Calculated properties

TiSn3S7Se (Pm), sheet, 2 layers; HSE06+D3; energy of cleavage: 0.24 J/m²
Sc2GaCu3O6 (C2/m); r²SCAN; formation energy from the elements: -2.23 eV/atom
ScPd2Ge (Cmcm); r²SCAN; average QTAIM atomic volume of Sc: 11.0 Å³; average QTAIM atomic volume of Pd: 19.9 Å³; average QTAIM atomic volume of Ge: 15.6 Å³
CsTbS2 (P6_3/mmc); r2SCAN+rVV10; electric field gradient Vzz at Cs: -18.0 ×10²¹ V/m²; Cs-site field-gradient asymmetry parameter: 0.00; modulus of the cesium nuclear quadrupole coupling e²Qq/h: 1.49 MHz; maximum cesium nuclear quadrupole resonance (NQR) frequency: 0.319 MHz; electric field gradient Vzz at S: -0.163 ×10²¹ V/m²; S-site field-gradient asymmetry parameter: 0.00
Sc4InSnC2 (P-6m2); r²SCAN; average QTAIM atomic volume of Sc: 11.0 Å³; average QTAIM atomic volume of In: 33.8 Å³; average QTAIM atomic volume of Sn: 32.9 Å³; average QTAIM atomic volume of C: 18.1 Å³
RbNa2Au3BiSb (R3m); r²SCAN; cell volume per atom: 27.7 Å³ per atom
FeF2 (Pbcn); r2SCAN+U; E above hull: 24 meV atom⁻¹; volumetric mass density: 4.25 g/cm³; vs experiment: FeF2 (rutile, P42/mnm): density = 4.28 g/cm³
B-Ta2O5 (C2/c), +2% biaxial strain in the (100) plane; G0W0+BSE; lowest direct exciton binding energy: 0.453 eV; EX (lowest bright state): 4.739 eV; index of refraction n at a wavelength of 589 nm accounting for electron-hole attraction: 2.320; vs experiment: unstrained Ta2O5 (phase not stated): refractive index = 2.28 (at 400 nm)
BiInSn2S5 (Cmc2_1); r2SCAN+rVV10 and r2SCAN; wavenumber ν̃ of the most intense IR line: 107 cm-1; IR intensity of the most intense mode: 1947 km/mol; total integrated IR intensity: 6322 km/mol; ωLO,max: 349 cm-1
Zr4MnNi (I422); r²SCAN; average partial charge on zirconium by Bader partitioning: 0.72 e; average partial charge on manganese by Bader partitioning: -1.14 e; average partial charge on nickel by Bader partitioning: -1.72 e
Rb3Ca2PbBr9 (P-3m1); HSE; theoretical band gap: 4.83 eV
thortveitite-type Zn2P2O7, N replacing O, site 2c at 0 0 0.5; r2SCAN with HSE06 band edges; zero-phonon line (ZPL) for electron capture at q = 0: 4.10 eV; relaxation energy E_rel (electron capture, initial charge 0): 1.43 eV; mean energy of the phonons coupled to electron capture by a center of charge 0: 89 meV; classical barrier for nonradiative electron capture in the 0 charge state: 1.24 eV; emission peak energy for radiative electron capture in charge state 0: 2.67 eV; full width at half maximum of the emission band at 300 K for electron capture at charge 0: 0.87 eV
CaSnI4 (C2/m); r2SCAN+rVV10 shifted to the HSE06 gap; direct absorption edge (α = 1 μm⁻¹): 3.02 eV; theoretical absorption onset energy minus bandgap: 0.22 eV; direct absorption edge (α = 10 μm⁻¹): 3.45 eV; coefficient of direct absorption for 589 nm light: 0.00 per μm; η_max of an ideal 0.5 μm thick solar cell (direct transitions only): 4.2 %
Ga4Zr3O12 (P4/nbm); HSE; theoretical minimum direct band gap: 5.25 eV; theoretical E_gap with SO coupling: 5.25 eV
CuZn4Al (Fmmm); r²SCAN; spectral reflectance R(λ) at 450 nm: 76 %; spectral reflectance R(λ) at 550 nm: 77 %; spectral reflectance R(λ) at 633 nm: 76 %; spectral reflectance R(λ) at 650 nm: 75 %
HfMnRuPt (F-43m); r²SCAN; density of states at the Fermi energy: 0.23 per eV per atom
ZrS2 (P6_3mc); r2SCAN + spin-orbit coupling (remark: The undoped crystal's own electrons and holes change the coefficient by 10 μV/K or more up to 10¹⁸ per cm³ at 900 K, and the second set's often at heavier doping and lower temperature too. Those values hang on the gap, and on giving electrons and holes the same relaxation time. r2SCAN usually makes a gap too narrow. HSE06 gives these bands a gap of 1.77 eV); intrinsic thermopower at 600 K: -115 uV/K; intrinsic thermopower at 900 K: -87 uV/K
Sr2SnS4(010)/GaAs(110) interface; r2SCAN+rVV10 with HSE06 band edges; valence band offset ΔEv (positive if lower in GaAs): -1.53 eV; conduction band offset ΔEc (positive if lower in GaAs): 0.749 eV
H-phase Ti2AlN, neutral vacancy on the Al sublattice, Al-rich; r²SCAN; formation energy before relaxation: 3.31 eV
NbNi2Sn (Fm-3m); r²SCAN (remark: without LO-TO splitting); highest optical phonon frequency at Γ: 188 cm-1
K2NaNbO8 (I-42m); r²SCAN; cell volume per atom: 13.9 Å³ per atom
CsAlSnF6 (Cm); r2SCAN shifted to the HSE06 gap; direct absorption edge (α = 1 μm⁻¹): 6.29 eV; theoretical absorption onset energy minus bandgap: 0.57 eV; direct absorption edge (α = 10 μm⁻¹): 6.34 eV; coefficient of direct absorption for 589 nm light: 0.00 per μm; η_max of an ideal 0.5 μm thick solar cell (direct transitions only): 0.0 %
Gd(SO4)(OH) (P21/c), at 300 K; r²SCAN; κph ∥ a: 2.8 W m-1 K-1; b-direction phonon thermal conductivity kph: 2.0 W m-1 K-1; lattice thermal conductivity along the c axis: 2.2 W m-1 K-1
Zr2Ni2InBi (I-42d); r2SCAN + spin-orbit coupling (remark: The undoped crystal's own electrons and holes change the coefficient by 10 μV/K or more up to 10¹⁹ per cm³ at 600 K and up to 10²⁰ at 900 K, and the second set's often at heavier doping and lower temperature too. Those values, of which some even have their sign reversed, hang on the gap, and on giving electrons and holes the same relaxation time. HSE06 gives these bands a gap of 0.50 eV); intrinsic thermopower at 300 K: -269 uV/K; intrinsic thermopower at 600 K: -174 uV/K; intrinsic thermopower at 900 K: -161 uV/K
FeIrBr6 (P-31c); HSE; theoretical band gap: 1.88 eV
TiCu4ZnIn2 (P4/mmm); r²SCAN; average partial charge on titanium by Bader partitioning: 1.28 e; average partial charge on copper by Bader partitioning: -0.41 e; average partial charge on zinc by Bader partitioning: 0.19 e; average partial charge on indium by Bader partitioning: 0.08 e
ScTe2 (Immm); r²SCAN; electronic density of states near the Fermi level (within about 0.2 eV): 0.299 states/eV per atom; Hill-averaged shear modulus GH: 27.87 GPa; E_Hill: 70.91 GPa; Hill-averaged Poisson ratio: 0.272; polycrystalline longitudinal elastic wave velocity vl: 3.839 km/s; shear sound speed (polycrystalline): 2.147 km/s
glassy Ge32Si9Sb9Se32S18; a learned potential; specific mass: 4.059 g/cm³; atomic density (N): 36.065 atoms/nm³; ⟨r⟩: 2.943
VRh5Pt6 (Immm); r²SCAN; average vanadium spin moment with its induced spin polarisation included: 0.51 Bohr magnetons
Tl3MnO6 (R-3); r²SCAN; Tl 6s projected DOS at the Fermi level (states/eV per Tl atom): 0.085; Tl 6p projected DOS at the Fermi level (states/eV per Tl atom): 0.026; Mn 3d projected DOS at the Fermi level (states/eV per Mn atom): 0.62; O 2p projected DOS at the Fermi level (states/eV per O atom): 0.11
PdPt4Ni3 (I4/mmm); GGA-PBEsol (remark: doubtful); magnetization M: 0.46 μB per atom
W4Al11 (P-1); r²SCAN; worst-axis resistivity scaling figure of merit ρ0 × λ: 52.0 ×10⁻¹⁶ Ω m²